DFT results

orthorhombic CdPdRh₂O₆ in Cmmm, #65 by r2SCAN meta-GGA → cadmium 4d occupation number per atom 9.9, normalized first moment of the occupied Cd 4d projected density of states about E_F -7.44 eV, palladium 4d occupation number per atom 8.4, normalized first moment of the occupied Pd 4d projected density of states about E_F -2.58 eV, rhodium 4d occupation number per atom 7.0, normalized first moment of the occupied Rh 4d projected density of states about E_F -2.99 eV